| crystal | symmetry | system | method | remark | result | expt. |
|---|---|---|---|---|---|---|
| URhSn | P-62m, hexagonal | - | GGA-PBEsol | - | net magnetic moment 0.70 μB per atom | - |
| TaMnNi3Rh3 | Amm2, orthorhombic | - | PBEsol+SOC | doubtful: it includes the strain energy of another functional's geometry | energy of mixing from TaMnRh6 and TaMnNi6 in the P4/mmm structure 9.667 meV/atom | - |
| Na3TmBi2Se6 | C2/m, monoclinic | - | r²SCAN+rVV10 | - | electron density of states mass 1.2 m_e; effective density of conduction states at 300 K 3.1e+19 per cm³; distance to the next conduction band 0.73 eV; hole mass 0.55 m_e; hole density of states mass 0.96 m_e; effective density of valence states at 300 K 2.4e+19 per cm³ | - |
| Ta4FeNi | P4/mcc, tetragonal | - | r²SCAN + SOC | - | magnetic anisotropy constant -5.07 MJ/m³; magnetic anisotropy energy -3.0 meV per magnetic atom; spin magnetisation 0.10 T | - |
| P63/mmc CrSb(10-10) on P63mc BeO(10-10) | - | - | r²SCAN+rVV10 | this method failed a lab check: work of separation | work of separation 0.40 J/m² | - |
| LaY2Rh | Pnma, orthorhombic | - | r2SCAN meta-GGA | - | shear modulus 20.3 GPa; Young's modulus 53.8 GPa; Poisson ratio 0.33; density 6.05 g/cm³; hydrostatic bulk modulus 50.6 GPa; universal anisotropy index 0.51 | - |
| KAu2Bi4 | P42/mnm, tetragonal | (201) surface plane | r²SCAN+rVV10 | - | surface energy 0.48 J/m² | - |
| V3Pd4 | P6/mmm | - | HSE06 hybrid DFT | - | calculated band gap 0.00 eV | - |
| TaNbC | P3m1 | spin-orbit: if heavy | the Boltzmann equation for a metal (on r²SCAN's electron-phonon coupling, with PBEsol's spin-orbit correction) | - | phonon-limited resistivity at 300 K in r2SCAN, with any correction for spin-orbit coupling 24.00 μΩ cm; phonon-limited resistivity at 300 K along the best direction in r2SCAN, with any correction for spin-orbit coupling 20.48 μΩ cm; ratio of the highest to the lowest resistivity by direction in r2SCAN, with any correction for spin-orbit coupling 1.28; mean free path of electrons at 300 K in r2SCAN, with any correction for spin-orbit coupling 14.2 nm; Drude lifetime of the electrons at 300 K 24.5 fs; resistivity at 300 K of a square wire 8 nm wide in r2SCAN, with any correction for spin-orbit coupling 52.4 μΩ cm | - |
| titanium dioxide | P41212, tetragonal | - | DFT-LDA | - | mean electron effective mass 0.91 electron masses | TiO2 (anatase, I41/amd): electron mass 1 m_e (single crystal) |
| SnI2 | C2/m | (001) surface, ending in half a plane of Sn over I | r²SCAN+rVV10 | - | calculated gap at face 1.82 eV | - |
| La8Mg2Al | C2/m | - | r2SCAN meta-GGA | - | quadrupole coupling size (Al) 1.72 MHz; highest NQR line (Al) 0.464 MHz | - |